Simulation summary

When Pt3GeBi2 in Cmcm, #63 is calculated with r2SCAN, the volume of the unit cell is 499.2 Å³ and the number of atoms in the cell is 24. We ran r2SCANh on ScAsTe in Pnma, #62 and found that its volume of the unit cell (12 atoms) is 268.8 Å³. When Ti2Ga in P63/mmc, #194 is calculated with r2SCAN+rVV10, the volume of the unit cell is 95.10 Å³ and the number of formula units Z is 2. We ran LDA on BeGaAlSe4 in I-4, #82 and found that its volume of the unit cell is 299.5 Å³ and its number of atoms in the cell is 14.